## Ag2PSbSr2 (P-6m2)
r²SCAN+rVV10 results
C_v(50 K): 70.8 J/(mol K)
C_v(100 K): 116.4 J/(mol K)
C_v(200 K): 139.2 J/(mol K)
C_v(298 K): 144.6 J/(mol K)
C_v(600 K): 148.2 J/(mol K)
C_v(1000 K): 149.4 J/(mol K)

## FeGaB (Cmmm)
PET-OMat, harmonic, on a structure that the potential relaxed and DFT didn't results
MLIP ratio of the top to the bottom of the first phonon gap (1 if gapless): 1.41
zero-point vibrational energy (ZPVE) from a machine-learning interatomic potential: 60.3 meV per atom
MLIP vibrational entropy S_vib at 298 K: 67.8 J/(mol K)

## Ru2ScZr (Fm-3m), (110)-oriented surface, 4.5 Å film
PBEsol+DMFT results
Sommerfeld coefficient γ: 15.776 mJ/(mol K²)

## Mg3IrO5 (Pmn21)
PET-OMat, harmonic, at constant volume, on a structure that the potential relaxed and DFT didn't results
harmonic phonon heat capacity at 298 K calculated with a machine-learned potential: 168.3 J/(mol K)